## SrNpVO6 (space group P312, trigonal)
r²SCAN results
300 K effective density of valence-band states NV: 5.2e+19 cm^-3
spacing between the uppermost valence band and the next one of like spin: 1.04 eV
energy offset to the valence-band maximum of the other spin channel: 1.95 eV